When tetragonal IrRh2Ga3 in No. 123 is calculated with r²SCAN, the enthalpy of formation is -0.6 eV/atom.
When monoclinic CsAlTe2 in No. 15 is calculated with r²SCAN, the enthalpy of formation is -1.0 eV/atom.
When tetragonal BaPt2GaGe in No. 129 is calculated with r²SCAN, the enthalpy of formation is -0.8 eV/atom.
We ran r²SCAN on hexagonal AlC6As in No. 186 and found that its enthalpy of formation is 1.0 eV/atom.
When Pd7Al in I4/mmm is calculated with OFR2 (remark: doubtful: it includes the strain energy of another functional's geometry), the enthalpy of formation is -0.3 eV/atom.
We ran r²SCAN on tetragonal BaSrMg2 in No. 123 and found that its enthalpy of formation is 0.0 eV/atom.
We ran r²SCAN on trigonal Ba2SrSb2 in No. 164 and found that its enthalpy of formation is -1.2 eV/atom.
We ran PET-OMat-S (machine-learned potential) on PdPt2AsTe in P21/m and found that its enthalpy of formation is -0.2 eV/atom.
We ran r²SCAN+rVV10 on AgSbSe in Pnma and found that its enthalpy of formation is -0.1 eV/atom.
When rhombohedral MoBe3 in No. 166 is calculated with r²SCAN, the enthalpy of formation is -0.3 eV/atom.
When monoclinic Sr5CaAg4Li2 in No. 12 is calculated with LDA, the enthalpy of formation is -0.2 eV/atom.
When tetragonal Ag2MgSiTe4 in No. 121 is calculated with HSE, the enthalpy of formation is -0.4 eV/atom.
We ran r²SCAN+rVV10 on Li3SiTe3 in C2/m and found that its enthalpy of formation is -0.7 eV/atom.
When monoclinic Na2VF6 in No. 12 is calculated with r²SCAN+U, the enthalpy of formation is -3.1 eV/atom.
When tetragonal Co3(AsO4)2 in No. 82 is calculated with r²SCAN+U, the enthalpy of formation is -1.4 eV/atom. In experiments on Co3(AsO4)2 (phase not stated), the formation enthalpy is -1864.3 kJ/mol (298.15 K).
When tetragonal Ta3Nb4 in No. 139 is calculated with GGA-PBEsol, the enthalpy of formation is 0.0 eV/atom.